Computed values

Q: What does MACE-MPA-0 (machine-learned potential) give for rutile VO2 (space group P42/mnm)?
A: The volume of the unit cell (Z = 2) is 62.04 Å³.

Q: What does r²SCAN+U give for Cu2Ti3Sb(PO4)6 (space group R3)?
A: The unit cell volume (hexagonal axes, Z = 3) is 1355 Å³.

Task: estimate the r²SCAN+D3(BJ)-ATM result for C16H11BrO (space group P21/c).
Answer: conventional cell volume (Z = 4) 1206 Å³ and volume per atom 10.40 Å³

Task: estimate the GGA-PBEsol result for LiC (space group Immm).
Answer: conventional cell volume 91.15 Å³ and number of formula units Z 4

Q: What does r²SCAN give for Cu?
A: The cell volume V is 46.05 Å³, the number of atoms in the cell is 4 and the volume per atom is 11.51 Å³.

Q: What does rSCAN give for Al (space group Im-3m)?
A: The unit cell volume is 32.48 Å³ and the number of atoms in the cell is 2.

Task: estimate the MACE-MPA-0 (machine-learned potential) result for Na6CS (space group P-6m2).
Answer: unit cell volume 176.0 Å³ and number of formula units Z 1

Task: estimate the r²SCAN result for Ta2Mo2C3 (space group C2/m).
Answer: volume of the conventional unit cell 166.8 Å³ and number of atoms in the cell 14

Task: estimate the SevenNet-0 (machine-learned potential) result for Co2CuAl3 (space group Cmmm).
Answer: unit-cell volume 146.2 Å³ and number of atoms in the cell 12

Q: What does SevenNet-0 (machine-learned potential) give for BaCaSn2O6 (space group Fm-3m)?
A: The cell volume (40 atoms) is 563.8 Å³ and the volume per atom is 14.10 Å³.

Task: estimate the SevenNet-l3i5 (machine-learned potential) result for Rb5AuO2Te (space group P4/mmm).
Answer: conventional cell volume (Z = 1) 313.3 Å³

Q: What does GGA-PBEsol give for BaMg4 (space group I4/mmm)?
A: The unit cell volume is 310.0 Å³ and the number of atoms in the cell is 10.